First-principles data

compound & symmetry & case & method & result & measured \\
\hline
Cu2Pt & P-3m1, no. 164 & +1% biaxial strain in the (0001) plane & revPBE & cell volume per atom 13.9 A^3/atom & - \\
Al2Sr3Li3P2 & R3m, no. 160 & - & r2SCAN & cell volume per atom 24.0 A^3/atom & - \\
TiPdF6 & R-3, no. 148 & - & PBE & cell volume per atom 15.2 A^3/atom & - \\
NiAs-type nickel bismuthide & - & - & r2SCAN & theoretical bandgap energy 0.00 eV & band gap = 0 eV (B8_1, a metal, no gap) \\